formula	symmetry	theory	result
ZrHgTeO6	P-31c	DFT (r2SCAN)	number of 5d electrons per mercury atom in filled states 9.9; normalized first moment of the occupied Hg 5d projected density of states about the VBM -4.45 eV; number of 4d electrons per zirconium atom in filled states 1.7; normalized first moment of the occupied Zr 4d projected density of states about the VBM -3.21 eV; number of 5s electrons per tellurium atom in filled states 0.7; normalized first moment of the occupied Te 5s projected density of states about the VBM -9.30 eV
AlAgIrLa2	P2_1/m	DFT (r2SCAN)	number of 5d electrons per lanthanum atom in filled states 2.2; EF-referenced center of mass of the occupied La 5d partial DOS -2.23 eV; number of 4f electrons per lanthanum atom in filled states 0.2; EF-referenced center of mass of the occupied La 4f partial DOS -1.93 eV; number of 5d electrons per iridium atom in filled states 8.0; EF-referenced center of mass of the occupied Ir 5d partial DOS -2.72 eV
Ga6ZnCa2	C2/m	DFT (r2SCAN)	number of 3d electrons per zinc atom in filled states 9.9; EF-referenced center of mass of the occupied Zn 3d partial DOS -7.74 eV; number of 4s electrons per gallium atom in filled states 1.3; EF-referenced center of mass of the occupied Ga 4s partial DOS -6.08 eV; number of 4p electrons per gallium atom in filled states 2.4; EF-referenced center of mass of the occupied Ga 4p partial DOS -3.45 eV
In3Pt2NiSc3	P-62m	DFT (r2SCAN)	number of 3d electrons per scandium atom in filled states 1.8; EF-referenced center of mass of the occupied Sc 3d partial DOS -2.19 eV; number of 3d electrons per nickel atom in filled states 8.9; EF-referenced center of mass of the occupied Ni 3d partial DOS -1.66 eV; number of 5d electrons per platinum atom in filled states 9.0; EF-referenced center of mass of the occupied Pt 5d partial DOS -3.51 eV
YNiSb2	P4/nmm	DFT (r2SCAN)	number of 5p electrons per antimony atom in filled states 3.5; EF-referenced center of mass of the occupied Sb 5p partial DOS -3.38 eV
AlAg4	I4/m	DFT (r2SCAN)	number of 4d electrons per silver atom in filled states 9.8; EF-referenced center of mass of the occupied Ag 4d partial DOS -5.14 eV; number of 3p electrons per aluminum atom in filled states 2.7; EF-referenced center of mass of the occupied Al 3p partial DOS -3.42 eV
Ba3InAlSn2	Imm2	DFT (r2SCAN)	number of 5p electrons per barium atom in filled states 6.0; EF-referenced center of mass of the occupied Ba 5p partial DOS -14.15 eV; number of 5s electrons per indium atom in filled states 1.2; EF-referenced center of mass of the occupied In 5s partial DOS -5.84 eV; number of 5p electrons per indium atom in filled states 2.6; EF-referenced center of mass of the occupied In 5p partial DOS -2.26 eV
C9H16N3O2P	P21	r²SCAN+rVV10	number of 2p electrons per oxygen atom in filled states 4.7; normalized first moment of the occupied O 2p projected density of states about the VBM -3.26 eV; number of 2p electrons per nitrogen atom in filled states 3.2; normalized first moment of the occupied N 2p projected density of states about the VBM -4.66 eV
InCoTi	Cmcm	DFT (r2SCAN)	number of 5p electrons per indium atom in filled states 2.2; EF-referenced center of mass of the occupied In 5p partial DOS -3.55 eV
Cu2C4N2H3SCl	P-1	r²SCAN+rVV10	number of 1s electrons per hydrogen atom in filled states 0.6; normalized first moment of the occupied H 1s projected density of states about the VBM -7.43 eV; number of 3p electrons per sulfur atom in filled states 4.4; normalized first moment of the occupied S 3p projected density of states about the VBM -4.89 eV; number of 3p electrons per chlorine atom in filled states 5.7; normalized first moment of the occupied Cl 3p projected density of states about the VBM -3.14 eV
Al6Rh5Ru	Immm	DFT (r2SCAN)	number of 4d electrons per ruthenium atom in filled states 7.7; EF-referenced center of mass of the occupied Ru 4d partial DOS -2.64 eV; number of 4d electrons per rhodium atom in filled states 8.5; EF-referenced center of mass of the occupied Rh 4d partial DOS -3.32 eV; number of 3p electrons per aluminum atom in filled states 2.0; EF-referenced center of mass of the occupied Al 3p partial DOS -4.54 eV
Zn3Ni4Ta	P4/mmm	DFT (r2SCAN)	number of 5d electrons per tantalum atom in filled states 4.2; EF-referenced center of mass of the occupied Ta 5d partial DOS -2.74 eV; number of 3d electrons per nickel atom in filled states 9.0; EF-referenced center of mass of the occupied Ni 3d partial DOS -2.02 eV; number of 3d electrons per zinc atom in filled states 10; EF-referenced center of mass of the occupied Zn 3d partial DOS -7.48 eV
CeVO3 (cerium(III) vanadium(III) oxide)	P2_1/c	r²SCAN+U	number of 2p electrons per oxygen atom in filled states 4.9; normalized first moment of the occupied O 2p projected density of states about the VBM -4.70 eV
MnAu5Zn6	Immm	DFT (r2SCAN)	number of 3d electrons per manganese atom in filled states 5.6; EF-referenced center of mass of the occupied Mn 3d partial DOS -3.51 eV; number of 5d electrons per gold atom in filled states 9.8; EF-referenced center of mass of the occupied Au 5d partial DOS -5.30 eV; number of 3d electrons per zinc atom in filled states 10; EF-referenced center of mass of the occupied Zn 3d partial DOS -7.94 eV
Fe4Ba2AsP3	Amm2	DFT (r2SCAN)	number of 5p electrons per barium atom in filled states 6.0; EF-referenced center of mass of the occupied Ba 5p partial DOS -13.98 eV; number of 3d electrons per iron atom in filled states 6.7; EF-referenced center of mass of the occupied Fe 3d partial DOS -2.83 eV; number of 4s electrons per arsenic atom in filled states 1.7; EF-referenced center of mass of the occupied As 4s partial DOS -11.35 eV
Mo5W2	C2/m	DFT (r2SCAN)	number of 5d electrons per tungsten atom in filled states 4.8; EF-referenced center of mass of the occupied W 5d partial DOS -3.11 eV; number of 4d electrons per molybdenum atom in filled states 5.2; EF-referenced center of mass of the occupied Mo 4d partial DOS -3.04 eV
W2V3Nb	Cmmm	DFT (r2SCAN)	number of 4d electrons per niobium atom in filled states 4.4; EF-referenced center of mass of the occupied Nb 4d partial DOS -1.87 eV; number of 3d electrons per vanadium atom in filled states 3.9; EF-referenced center of mass of the occupied V 3d partial DOS -1.48 eV; number of 5d electrons per tungsten atom in filled states 5.0; EF-referenced center of mass of the occupied W 5d partial DOS -2.15 eV
CrCm2SbO7	Imma	r²SCAN+U	number of 3d electrons per chromium atom in filled states 4.0; normalized first moment of the occupied Cr 3d projected density of states about the VBM -2.53 eV; number of electrons in occupied 6d states per curium atom 1.1; center of gravity of occupied Cm 6d states relative to the valence band edge Ev -4.43 eV; number of electrons in occupied 5f states per curium atom 7.1; center of gravity of occupied Cm 5f states relative to the valence band edge Ev -1.89 eV
Gd3La13O24	P1	DFT (r2SCAN)	number of 4f electrons per gadolinium atom in filled states 7.1; normalized first moment of the occupied Gd 4f projected density of states about the VBM -1.98 eV; number of 2p electrons per oxygen atom in filled states 4.8; normalized first moment of the occupied O 2p projected density of states about the VBM -1.16 eV
CrTl2RbCl6	P2_1/c	r²SCAN+U+rVV10	number of 4p electrons per rubidium atom in filled states 6.0; normalized first moment of the occupied Rb 4p projected density of states about the VBM -9.33 eV; number of 6s electrons per thallium atom in filled states 1.9; normalized first moment of the occupied Tl 6s projected density of states about the VBM -3.00 eV; number of 6p electrons per thallium atom in filled states 0.8; number of 3d electrons per chromium atom in filled states 4.4
Sn2AgSb2	C2/m	r²SCAN+rVV10	number of 4d electrons per silver atom in filled states 9.8; EF-referenced center of mass of the occupied Ag 4d partial DOS -4.81 eV; number of 5s electrons per tin atom in filled states 1.6; EF-referenced center of mass of the occupied Sn 5s partial DOS -6.80 eV; number of 5p electrons per tin atom in filled states 2.4; EF-referenced center of mass of the occupied Sn 5p partial DOS -3.34 eV
TaPtMgO6	P4_2nm	DFT (r2SCAN)	number of 5d electrons per platinum atom in filled states 7.3; EF-referenced center of mass of the occupied Pt 5d partial DOS -4.36 eV; number of 5d electrons per tantalum atom in filled states 2.3; EF-referenced center of mass of the occupied Ta 5d partial DOS -4.31 eV; number of 2p electrons per oxygen atom in filled states 5.0; EF-referenced center of mass of the occupied O 2p partial DOS -3.20 eV
Sn2YBa	P4/mmm	DFT (r2SCAN)	number of 5p electrons per tin atom in filled states 3.2; EF-referenced center of mass of the occupied Sn 5p partial DOS -2.07 eV
RhRuZrSc	P4mm	DFT (r2SCAN)	number of 3d electrons per scandium atom in filled states 1.7; EF-referenced center of mass of the occupied Sc 3d partial DOS -2.54 eV; number of 4d electrons per zirconium atom in filled states 2.9; EF-referenced center of mass of the occupied Zr 4d partial DOS -3.05 eV; number of 4d electrons per ruthenium atom in filled states 7.4; EF-referenced center of mass of the occupied Ru 4d partial DOS -2.56 eV
C15H16N4O4	C222_1	r²SCAN+rVV10	number of 2p electrons per carbon atom in filled states 2.7; normalized first moment of the occupied C 2p projected density of states about the VBM -5.32 eV; number of 1s electrons per hydrogen atom in filled states 0.6; normalized first moment of the occupied H 1s projected density of states about the VBM -6.87 eV; number of 2p electrons per oxygen atom in filled states 4.8; normalized first moment of the occupied O 2p projected density of states about the VBM -4.82 eV
La6NiTe2	P-62m	r²SCAN+rVV10	number of 5d electrons per lanthanum atom in filled states 2.3; EF-referenced center of mass of the occupied La 5d partial DOS -1.60 eV; number of 4f electrons per lanthanum atom in filled states 0.1; EF-referenced center of mass of the occupied La 4f partial DOS -1.31 eV; number of 3d electrons per nickel atom in filled states 8.8; EF-referenced center of mass of the occupied Ni 3d partial DOS -2.01 eV
Ga2Pt2NiFeTi2	P-4m2	DFT (r2SCAN)	number of 5d electrons per platinum atom in filled states 8.9; EF-referenced center of mass of the occupied Pt 5d partial DOS -4.57 eV; number of 4s electrons per gallium atom in filled states 1.2; EF-referenced center of mass of the occupied Ga 4s partial DOS -7.84 eV; number of 4p electrons per gallium atom in filled states 2.7; EF-referenced center of mass of the occupied Ga 4p partial DOS -4.05 eV
AcTaON2	P1	DFT (r2SCAN)	number of 2p electrons per oxygen atom in filled states 4.8; normalized first moment of the occupied O 2p projected density of states about the VBM -3.61 eV; number of 2p electrons per nitrogen atom in filled states 4.0; normalized first moment of the occupied N 2p projected density of states about the VBM -2.41 eV
UBa2K2S6	C2/m	r²SCAN+rVV10	number of 3p electrons per potassium atom in filled states 6.0; normalized first moment of the occupied K 3p projected density of states about the VBM -12.94 eV; number of 5p electrons per barium atom in filled states 6.0; normalized first moment of the occupied Ba 5p projected density of states about the VBM -11.80 eV; number of 6d electrons per uranium atom in filled states 2.9; number of 5f electrons per uranium atom in filled states 2.7
SrPaUS6	P-31c	r²SCAN+rVV10	number of 6d electrons per protactinium atom in filled states 2.7; number of 5f electrons per protactinium atom in filled states 1.6; normalized first moment of the occupied Pa 5f projected density of states about the VBM -1.44 eV; number of 6d electrons per uranium atom in filled states 2.6; number of 5f electrons per uranium atom in filled states 2.8; normalized first moment of the occupied U 5f projected density of states about the VBM -0.91 eV
Eu2CoS2O14Te2	P-1	r²SCAN+U	number of 2p electrons per oxygen atom in filled states 4.9; EF-referenced center of mass of the occupied O 2p partial DOS -3.58 eV
ZnPt2Sc	I4/mmm	DFT (r2SCAN)	number of 3d electrons per scandium atom in filled states 2.0; EF-referenced center of mass of the occupied Sc 3d partial DOS -3.14 eV; number of 5d electrons per platinum atom in filled states 9.1; EF-referenced center of mass of the occupied Pt 5d partial DOS -3.75 eV; number of 3d electrons per zinc atom in filled states 10; EF-referenced center of mass of the occupied Zn 3d partial DOS -7.60 eV